First-principles data

Within DFT-r2SCAN, a (21-30) slab of BaPt3Au2 (space group No. 191) is found to have a surface energy of 1.3 J m⁻².